DFT results

* KTaP2O8 [R-3]: r²SCAN net magnetic moment per formula unit 0.00 μB
* AgLi2SiO4 [I-42m]: r²SCAN net magnetic moment per formula unit 0.00 μB
* CrNi2Al3 [P4/mmm]: LDA (remark: not the ground state) net magnetic moment per formula unit 0.00 μB
* Al2KSbO6 [C2/m]: r²SCAN net magnetic moment per formula unit 0.00 μB